DFT results

| formula | symmetry | method | result |
|---|---|---|---|
| Sc2InIrO8 | Cmmm | r2SCAN meta-GGA | average Bader volume of Sc 8.5 Å^3; average Bader volume of In 12.0 Å^3; average Bader volume of Ir 10.0 Å^3; average Bader volume of O 13.2 Å^3 |
| Na4Y3InSe8 | R-3m | r2SCAN+rVV10 | average Bader volume of Na 9.5 Å^3; average Bader volume of Y 15.0 Å^3; average Bader volume of In 17.0 Å^3; average Bader volume of Se 37.2 Å^3 |